crystal	symmetry	system	theory	remark	result
Au$_3$Pt	R-3m, rhombohedral	-	r2SCAN+rVV10	-	average DOS within approximately ±0.4 eV of the Fermi level 0.370 states/eV per atom
SrAl2GeO6	C2/c	Mg on Al's site	r2SCAN with HSE06 band edges	-	zero-phonon line for electron capture in charge state 0 4.54 eV; relaxation energy for electron capture in charge state 0 1.77 eV; mean phonon energy ħω for electron capture at q = 0 53 meV; lower limit of the Huang-Rhys parameter for electron capture at q = 0 33.5; classical ΔE$_b$ for nonradiative electron capture at charge 0 1.09 eV; emission peak energy for radiative electron capture in charge state 0 2.77 eV
In$_2$Mg$_3$Sn$_6$	P-1, triclinic	-	DFT (r2SCAN)	-	rigidity modulus 6.5 GPa; Young modulus 18.5 GPa; Poisson ratio (ν) 0.43; ρ 6.00 g/cc; bulk modulus under hydrostatic loading 39.5 GPa; A^U 2.2
CoO$_6$Si$_2$Zn	C2/c, monoclinic	-	r2SCAN+U	-	hole effective mass along the c axis 5.9 m₀
Ag2ZnIn2S5	Cm	-	r2SCAN shifted to the HSE06 gap	-	refractive index extrapolated to infinite wavelength 2.46; electronic dielectric constant 6.03; n(589 nm) 2.64; birefringence in the long-wavelength limit 0.061; birefringence Δn at 589 nm 0.269; optical absorption edge at 1 μm⁻¹ (direct transitions only) 1.65 eV
Ag$_2$S$_2$Se$_2$SiZn	Fmm2, orthorhombic	-	SCAN	-	hole effective mass m$_h$* harmonically averaged over directions 0.733 m₀
I$_3$La$_5$O$_{10}$Te$_2$	C2/m, monoclinic	-	DFT (r2SCAN)	-	energy above hull (E$_{hull}$) 0.0 meV/atom; cohesive energy 5.55 eV atom⁻¹; ρ 5.86 g/cc; SOC-corrected formation energy -2.726 eV atom⁻¹
In$_3$Se	R-3m, rhombohedral	-	r2SCAN+rVV10	-	mean imaginary relative permittivity ε″ due to interband transitions in the 800–2500 nm range 32.1; average C$_{abs}$/V of a small sphere in water (λ = 700–1350 nm) 4.2 μm² per μm³; average C$_{abs}$/V of a small sphere in water (λ = 400–700 nm) 12.2 μm² per μm³
F$_6$LaY	P4$_2$/m, tetragonal	-	DFT (r2SCAN)	-	ρ 4.87 g/cc
MgPdPtSi	F-43m, cubic	-	DFT (r2SCAN)	-	average DOS within approximately ±0.2 eV of the Fermi level 0.368 states/eV per atom; average v$_F$ 8.701 10⁵ m/s; polarization-averaged intraband plasma energy 7.365 eV; bulk resistivity × MFP, directional mean 8.280 10⁻¹⁶ Ω m²
Pt$_2$S$_3$Tl	P-3m1, trigonal	mobile electrons	r2SCAN+SOC	The undoped crystal's own electrons and holes change the coefficient by 10 μV/K or more up to 10¹⁸ per cm³ at 900 K, and the second set's often at heavier doping and lower temperature too. Those values hang on the gap, and on giving electrons and holes the same relaxation time. r2SCAN usually makes a gap too narrow. HSE06 gives these bands a gap of 1.51 eV	thermoelectric power at 300 K and a carrier density of 1e+18 cm⁻³ -600 uV/K; thermoelectric power at 300 K and a carrier density of 1e+19 cm⁻³ -403 uV/K; thermoelectric power at 300 K and a carrier density of 1e+20 cm⁻³ -216 uV/K; thermoelectric power at 300 K and a carrier density of 1e+21 cm⁻³ -72 uV/K
La3RhSi2	Pnma	-	DFT (r2SCAN)	-	elastic tensor component C$_{44}$ 35.7 GPa; elastic tensor component C$_{55}$ 29.2 GPa; elastic tensor component C$_{66}$ 29.8 GPa
Ga$_8$Ge	Fmmm, orthorhombic	-	r2SCAN+rVV10	-	ρ 6.51 g/cc; energy above the convex hull of competing phases 123 meV/atom; cohesive energy 3.02 eV atom⁻¹; D(E$_F$) 0.39 per eV per atom
Ga$_2$SSn	I-42d, tetragonal	-	DFT (r2SCAN)	-	volume 25.0 A^3/atom
fcc rhodium metal	-	-1% uniaxial strain parallel to [110]	CHGNet 0.3.0 (machine-learned potential)	-	energy difference ΔE with respect to the unstrained lattice 0.737 meV/atom; uniaxial tensile stress (negative in compression) -1.607 GPa
glaserite-type BaMgNa$_2$O$_8$P$_2$	P-3m1, trigonal	-	r2SCAN shifted to the HSE06 gap	-	optical absorption edge at 1 μm⁻¹ (direct transitions only) 7.38 eV; calculated onset–gap separation (E$_{onset}$ − E$_{gap}$) 0.50 eV; optical absorption edge at 10 μm⁻¹ (direct transitions only) 8.54 eV; absorption coefficient at 589 nm from direct transitions 0.00 per μm; ideal solar conversion efficiency of a 0.5 micron thick PV cell without phonon-assisted absorption 0.0 %
Al$_3$In$_2$N$_7$Sc$_2$	R3m, rhombohedral	-	DFT (r2SCAN)	doubtful	lattice thermal conductivity parallel to c (300 K) 6.551 W m⁻¹ K⁻¹
CrMo$_2$O$_8$Rb	P-3, trigonal	-	r2SCAN+U	-	Mo–O nearest-neighbor distance 1.72 angstrom; Cr–O nearest-neighbor distance 1.96 angstrom; Rb–O nearest-neighbor distance 3.08 angstrom
CaMgGa2	Pnma	-	DFT (r2SCAN)	-	mean imaginary part of the interband dielectric function from 800 to 2500 nm 32
Cd$_4$MgS$_2$Se$_3$	R3m, rhombohedral	-	DSH+SOC	-	calculated E$_g$ (direct) 2.179 eV
La2ScSnO	P4/mmm	-	DFT (r2SCAN)	-	electric field gradient V$_{zz}$ at La -3.45 ×10²¹ V/m²; η$_Q$(La) 0.46; magnitude of the La quadrupole coupling constant 17.2 MHz; highest La NQR frequency 3.60 MHz; electric field gradient V$_{zz}$ at Sc -6.22 ×10²¹ V/m²; η$_Q$(Sc) 0.00
AmKSe$_2$	R-3m, rhombohedral	-	r2SCAN+rVV10	-	unscreened Drude plasma frequency ħω_p 1.56 eV; minimum unscreened ħω_p over polarizations 0.51 eV; position of the lowest plasmon resonance 0.93 eV; photon-energy span of the clear window above the plasmon 0.00 eV; opaque-surface solar absorptance α$_{sol}$ 80 %; fraction of daylight transmitted by a 10-nm-thick film 67 %
AlIn$_2$Sb$_3$	I-4m2, tetragonal	point defect $\mathrm{V_{In}}$, in the growth limit that most favours this defect	r2SCAN+rVV10 with HSE06 band edges	-	formation energy in the -2 charge state with the Fermi level at the valence band maximum 2.93 eV; formation energy in the -3 charge state with the Fermi level at the valence band maximum 3.48 eV
Rb4U3Se10	I4/mmm	-	r2SCAN+rVV10	-	density of states at the Fermi energy 0.36 per eV per atom
ordered Ni$_3$In$_{0.5}$Al$_{0.5}$	P4/mmm, tetragonal	-	DFT (r2SCAN)	-	electric field gradient V$_{zz}$ at In 1.79 ×10²¹ V/m²; η$_Q$(In) 0.00; magnitude of the In quadrupole coupling constant 33.5 MHz; highest In NQR frequency 5.58 MHz; electric field gradient V$_{zz}$ at Al -0.21 ×10²¹ V/m²; η$_Q$(Al) 0.00
Li2FeSiO4	Pmn21	-	r2SCAN+U	-	b-axis hole effective mass 11 m₀
Ga$_4$LaRhRu$_2$	R-3m, rhombohedral	-	DFT (r2SCAN)	-	perceptual lightness L* 74; a* coordinate in CIELAB color space 1; color parameter b* 0.00; C* 1
MoO3	Cmcm	holes	HSE06+SOC	-	thermoelectric power at 600 K and a carrier density of 1e+18 cm⁻³ 732 uV/K; thermoelectric power at 600 K and a carrier density of 1e+19 cm⁻³ 534 uV/K; thermoelectric power at 600 K and a carrier density of 1e+20 cm⁻³ 336 uV/K; thermoelectric power at 600 K and a carrier density of 1e+21 cm⁻³ 140 uV/K
SrAgAl3Ga3	P4mm	-	DFT-PBEsol	-	average DOS within approximately ±0.4 eV of the Fermi level 0.268 states/eV per atom; frequency of the highest optical mode at Γ in the computed cell 319.4 1/cm; ΔE$_{mix}$ vs. P4/mmm SrAgAl$_6$ and P4/mmm SrAgGa$_6$ -23.88 meV/atom
NbW2B4	Immm	-	DFT (r2SCAN)	-	interband ε$_2$ at 0.5 eV 62; interband ε$_2$ at 0.75 eV 81; interband ε$_2$ at 1 eV 70; interband ε$_2$ at 1.25 eV 48; interband ε$_2$ at 1.5 eV 36; interband ε$_2$ at 2 eV 24
jadeite (AlNaO$_6$Si$_2$)	C2/c, monoclinic	(110) slab, O-terminated, with AlO beneath, from the bulk band edges	DFT (r2SCAN)	-	surface electron affinity χ 1.55 eV
Cu$_4$Ge$_3$InY$_2$	P-4m2, tetragonal	-	DFT (r2SCAN)	-	partial DOS of Y 4d states at E$_F$ per eV and Y atom 0.46; partial DOS of Cu 3d states at E$_F$ per eV and Cu atom 0.10; partial DOS of In 5s states at E$_F$ per eV and In atom 0.046; partial DOS of In 5p states at E$_F$ per eV and In atom 0.25; partial DOS of Ge 4s states at E$_F$ per eV and Ge atom 0.025; partial DOS of Ge 4p states at E$_F$ per eV and Ge atom 0.32